First-principles data

Compound, Space group, Method, Remark, Result
tetragonal YAsTe, P4/nmm, r²SCAN+rVV10, -, unit cell volume (6 atoms) 149.8 Å³
tetragonal Li4OI2, I4/mmm, r²SCAN, -, unit cell volume (Z = 2) 266.3 Å³
hexagonal VSi2, -, LDA, -, volume of the unit cell 109.5 Å³; number of formula units Z 3
WC-type VN, -, LDA, -, volume of the conventional unit cell 16.30 Å³; number of formula units Z 1; volume per atom 8.150 Å³
monoclinic Na3MnI2Cl3, P2/m, r²SCAN+U, -, unit-cell volume 495.2 Å³; number of atoms in the cell 18; volume per atom 27.51 Å³
triclinic Hg2Zn2SeTe3, P1, N12, -, volume of the unit cell 241.9 Å³; number of formula units Z 1; volume per atom 30.24 Å³
orthorhombic Mg5Ga2, Ibam, r²SCAN, -, unit cell volume (Z = 4) 564.2 Å³
RuPt, R-3m, PET-OMat-S (machine-learned potential), -, "volume of the unit cell (hexagonal axes, 12 atoms) 176.4 Å³; volume per atom 14.70 Å³"
GeN3Cl, P21/m, MACE-MPA-0 (machine-learned potential), doubtful: it relaxed to a cell whose proportions differ from the given one's by over 8%, cell volume (10 atoms) 195.9 Å³; volume per atom 19.59 Å³
trigonal CuNi2InSb, P3m1, mBEEF, -, volume of the unit cell (5 atoms) 78.08 Å³
Cd2Mg6S5Te3, P3m1, r²SCAN, -, conventional cell volume (16 atoms) 432.3 Å³
orthorhombic LiCuO, Cmme, MACE-MPA-0 (machine-learned potential), -, unit cell volume 155.9 Å³; number of atoms in the cell 12
zinc-blende BeSe, F-43m, r²SCAN-L, -, cell volume 137.6 Å³; number of formula units Z 4
rhombohedral AlCdInO4, R3m, rev-vdW-DF2, -, cell volume (hexagonal axes) 262.1 Å³; number of formula units Z 3
orthorhombic Ba2YAlTe5, Cmc21, r²SCAN+rVV10, -, cell volume V (36 atoms) 1278 Å³; volume per atom 35.49 Å³
Ag2SnS2Se, Cmc21, HSE, -, volume of the conventional unit cell (Z = 4) 622.1 Å³
rhombohedral ZnSnAs2, R3m, r²SCAN+rVV10, -, unit cell volume (hexagonal axes) 299.5 Å³; number of formula units Z 3
rhombohedral Cr2B9P13, R3m, HSE, -, "volume of the conventional unit cell (hexagonal axes, Z = 3) 877.0 Å³; volume per atom 12.18 Å³"
monoclinic Mg8Cu5AuGe2, C2/m, r²SCAN, -, conventional cell volume (32 atoms) 518.9 Å³
tetragonal Mn2FeF6, P42/mnm, r²SCAN+U, -, conventional cell volume (18 atoms) 231.8 Å³
tetragonal In2AlSe4, I-4, r²SCAN, -, volume of the conventional unit cell 410.5 Å³; number of atoms in the cell 14
Au4In2SnSb, Pmm2, r²SCAN+D3(BJ)-ATM, -, unit cell volume (8 atoms) 172.2 Å³
TiGe2O6, C2/c, SevenNet-l3i5 (machine-learned potential), -, conventional cell volume 480.1 Å³; number of atoms in the cell 36
rhombohedral KLaO2, R-3m, r²SCAN, -, cell volume V (hexagonal axes) 223.2 Å³; number of formula units Z 3